DFT results

hybrid DFT (HSE06) predicts that the (110) surface of ZnSnSbP (space group Cc) (ending in half a plane of Sb over Zn, from the bulk band edges) has an E_vac − E_CBM of 3.77 eV.